| crystal | space group | method | theoretical band gap [eV] |
|---|---|---|---|
| monoclinic RhPd$_{2}$O$_{4}$ | C2/m | r²SCAN | 0.0 |
| rhombohedral AcLaH$_{6}$ | R-3m | HSE06 | 0.7 |